Calculated properties

## calcium magnesium copper arsenide Ca3Mg2Cu2As4 (space group #164), T = 300 K
r2SCAN results
median mean free path of heat carriers: 22 nm
κ-weighted median phonon speed: 2.7 km s⁻¹
median phonon lifetime (heat-carrying modes): 7.3 ps

## Ca3Ag2Sn (space group P-3m1)
r2SCAN results
volume-normalized absorption cross section of a small nanosphere in water (400–700 nm): 27 μm²/μm³
volume-normalized absorption cross section of a small nanosphere in water (700–1350 nm): 5.7 μm²/μm³

## junction between AlGaAs (Al fraction 0.4375) and AlGaAs (Al fraction 0.5625), coherently strained to (001)-oriented GaAs
HSE06+SOC results
CBM of Al0.5625Ga0.4375As relative to Al0.4375Ga0.5625As: -0.035 eV
VBM of Al0.4375Ga0.5625As relative to Al0.5625Ga0.4375As: 0.076 eV
calculated E_g(Al0.4375Ga0.5625As): 1.916 eV
calculated E_g(Al0.5625Ga0.4375As): 1.956 eV

## Pnna BiNbO4(010) on P2/c YTaO4(001)
r2SCAN+rVV10 results
work of separation: 0.42 J m-2
minimum atom–atom distance between film and substrate: 2.69 Å
dipole-induced potential shift at the interface: -0.31 eV

## KGaPH (space group #156), T = 600 K
r2SCAN results
50% quantile of the κ_L-weighted phonon frequency distribution for a 100 nm grain size: 73 cm^-1
90% quantile of the κ_L-weighted phonon frequency distribution for a 100 nm grain size: 139 cm^-1

## intermetallic Y2CuSn (space group #38)
r2SCAN results
elastic tensor component C44: 38.3 GPa
elastic tensor component C55: 49.0 GPa
elastic tensor component C66: 61.6 GPa

## InGa3Al3As7 (space group R3m), -0.75% biaxial strain in the (0001) plane
HSE06 results
out-of-plane strain normal to (0001): 0.360 %

## C14H9CuNO5 (space group #4)
r2SCAN+rVV10 results
effective density of states at the valence band edge at 300 K: 1.3e+21 cm^-3
splitting between the top valence band and the next same-spin band: 0.00 eV
energy separation between the spin-up and spin-down valence-band maxima: 0.33 eV